First-principles data

## In$_{4}$NP$_{3}$ (space group No. 160), Pb$_\text{In}$ center (site 6 of 8), with 12.5% lead
r²SCAN results
remark: doubtful: the k-mesh, or the interpolation on it, may be too coarse
average distance from the dopant site to its nearest neighbor: 2.251 angstrom